{"formula": "trigonal Hf₂SeTe₃", "sg": "P3m1", "xc": "r²SCAN+rVV10", "cell volume [Å³]": 177.7, "number of formula units Z": 1}
{"formula": "SrMo3(BO3)4", "sg": "P1", "xc": "r²SCAN+U", "cell volume [Å³]": 223.6, "number of formula units Z": 1, "volume per atom [Å³]": 11.18}
{"formula": "rhombohedral CdGa₄Bi₄Te", "sg": "R3m", "xc": "hybrid DFT (HSE06)", "cell volume (hexagonal axes) [Å³]": 978.8, "number of formula units Z": 3}
{"formula": "BaSrBi4O12", "sg": "P2/m", "xc": "DFT-PBEsol", "cell volume [Å³]": 300.3, "number of formula units Z": 1}
{"formula": "monoclinic Ba₄Ag₂N", "sg": "P2₁/m", "xc": "PET-OMAD-S (machine-learned potential)", "cell volume (14 atoms) [Å³]": 530.2}
{"formula": "orthorhombic CaAlSi", "sg": "Cmcm", "xc": "DFT-PBEsol", "cell volume [Å³]": 244.1, "number of formula units Z": 4}
{"formula": "trigonal Al₂FeCo₃", "sg": "P-3m1", "xc": "DFT-PBEsol", "cell volume [Å³]": 66.93, "number of formula units Z": 1}
{"formula": "tetragonal Y₂Ta₂O₅N₂", "sg": "I4₁/amd", "xc": "DFT (r2SCAN)", "cell volume (Z = 4) [Å³]": 555.3}
{"formula": "tetragonal Mg₅Pd₂Pt₄Hg", "sg": "P4/mmm", "xc": "DFT (r2SCAN)", "cell volume (12 atoms) [Å³]": 189.4, "volume per atom [Å³]": 15.78}
{"formula": "FeCo5", "sg": "C2/m", "xc": "DFT (r2SCAN)", "cell volume (Z = 2) [Å³]": 131.8, "volume per atom [Å³]": 10.98}
{"formula": "monoclinic SrSm₃Mn₄O₁₂", "sg": "Pm", "xc": "DFT (r2SCAN)", "cell volume [Å³]": 227.4, "number of formula units Z": 1, "volume per atom [Å³]": 11.37}
{"formula": "trigonal W₂Se₃Te", "sg": "P3m1", "xc": "optB88-vdW", "cell volume [Å³]": 136.8, "number of formula units Z": 1}
{"formula": "orthorhombic Ge₂N₂O", "sg": "Cmc2₁", "xc": "DFT (r2SCAN)", "cell volume [Å³]": 277.0, "number of formula units Z": 4}
{"formula": "rhombohedral ScIn₃O₆", "sg": "R3", "xc": "SevenNet-0 (machine-learned potential)", "cell volume (hexagonal axes, Z = 3) [Å³]": 389.2}
{"formula": "tetragonal MgCdSc₈Zr₂", "sg": "I4/mmm", "xc": "hybrid DFT (HSE06)", "cell volume [Å³]": 574.7, "number of formula units Z": 2}
{"formula": "zinc blende ZnO", "xc": "SCAN", "cell volume (8 atoms) [Å³]": 94.54}
{"formula": "monoclinic LaScSi₂O₇", "sg": "C2", "xc": "DFT-PBEsol", "cell volume [Å³]": 280.4, "number of atoms in the cell": 22}
{"formula": "rhombohedral Y₃O₃(BO₃)", "sg": "R3c", "xc": "hybrid DFT (HSE06)", "cell volume (hexagonal axes) [Å³]": 826.2, "number of atoms in the cell": 60}
{"formula": "orthorhombic LaNiSn₂", "sg": "Cmcm", "xc": "DFT (r2SCAN)", "cell volume [Å³]": 376.8, "number of atoms in the cell": 16, "volume per atom [Å³]": 23.55}
{"formula": "Cs2CdF4", "sg": "I4/mmm", "xc": "r²SCAN+rVV10", "cell volume [Å³]": 288.5, "number of atoms in the cell": 14, "volume per atom [Å³]": 20.61}
{"formula": "ZrPdPt2", "sg": "P4/mmm", "xc": "DFT (r2SCAN)", "cell volume [Å³]": 64.64, "number of atoms in the cell": 4}
{"formula": "monoclinic YCI", "sg": "C2/m", "xc": "PBE+D3(BJ)", "cell volume (12 atoms) [Å³]": 286.0}
{"formula": "trigonal InGaSb₂", "sg": "P3m1", "xc": "DFT (LDA)", "cell volume (4 atoms) [Å³]": 123.0, "volume per atom [Å³]": 30.75}
{"formula": "orthorhombic MnIr₂", "sg": "Cmmm", "xc": "DFT (r2SCAN)", "cell volume [Å³]": 166.8, "number of atoms in the cell": 12}
{"formula": "triclinic Zn₃Be₈InTe₁₂", "sg": "P1", "xc": "r²SCANh", "cell volume (Z = 2) [Å³]": 1200}
{"formula": "VGaF3", "sg": "Pm-3m", "xc": "r²SCAN+rVV10", "cell volume (Z = 1) [Å³]": 68.77}
{"formula": "monoclinic Pb₃Cd₂Se₅", "sg": "C2/m", "xc": "MACE-MPA-0 (machine-learned potential)", "cell volume [Å³]": 552.0, "number of formula units Z": 2, "volume per atom [Å³]": 27.60}
{"formula": "hexagonal SnMo₂VS₈", "sg": "P-6m2", "xc": "PBE+D3(BJ)", "cell volume (12 atoms) [Å³]": 218.0}
{"formula": "zircon-type scandium orthovanadate", "sg": "I4₁/amd", "xc": "hybrid DFT (HSE06)", "cell volume [Å³]": 281.6, "number of atoms in the cell": 24}
{"formula": "L10 PdAg", "sg": "P4/mmm", "xc": "r²SCAN+rVV10", "cell volume [Å³]": 31.44, "number of formula units Z": 1, "volume per atom [Å³]": 15.72}
{"formula": "monoclinic BeIn₂SnAs₂P₂", "sg": "C2", "xc": "DFT (LDA)", "cell volume [Å³]": 368.9, "number of atoms in the cell": 16}
{"formula": "cubic Mg₂CdIn", "sg": "Fm-3m", "xc": "DFT (r2SCAN)", "cell volume [Å³]": 348.5, "number of formula units Z": 4}